Computed values

PET-MAD-S 1.6 (machine-learned potential) run on In [R-3m, rhombohedral] finished: conventional cell volume (hexagonal axes, 3 atoms) = 77.98 Å³
PBEsol run on As1 Mg2 Pd3 [R-3m, rhombohedral] finished: conventional cell volume (hexagonal axes) = 295.0 Å³, number of formula units Z = 3
r2SCAN run on ThOs2 [P63/mmc] finished: conventional cell volume = 228.0 Å³, number of atoms in the cell = 12
PBEsol run on Al3 Eu2 Ga1 [R-3m, rhombohedral] finished: conventional cell volume (hexagonal axes) = 371.1 Å³, number of formula units Z = 3
PBE+D3(BJ) run on CrNbS4 [Cm] finished: conventional cell volume (Z = 2) = 202.3 Å³
r2SCAN run on Rh3 Sc2 Sn1 [P-3m1, trigonal] finished: conventional cell volume = 98.58 Å³, number of formula units Z = 1
PET-OMAD-S (machine-learned potential) run on HfZn3 [Pm-3m] finished: conventional cell volume (Z = 1) = 63.41 Å³, volume per atom = 15.85 Å³
PET-OMat-S (machine-learned potential) run on C1 Mo2 N1 Ta2 [Imm2, orthorhombic] finished: conventional cell volume (Z = 2) = 157.1 Å³, volume per atom = 13.09 Å³
PBE+U run on Cd1 Ge1 O5 V1 [C2/c, monoclinic] finished: conventional cell volume (32 atoms) = 392.0 Å³
PBEsol run on Ge3 In4 Sr1 [P4/mmm, tetragonal] finished: conventional cell volume = 201.9 Å³, number of formula units Z = 1, volume per atom = 25.23 Å³
LDA run on Ta2Nb4C3N3 [P3m1] finished: conventional cell volume = 128.2 Å³, number of atoms in the cell = 12
optB88-vdW run on Al1 La1 Si1 [P-6m2, hexagonal] finished: conventional cell volume = 70.00 Å³, number of atoms in the cell = 3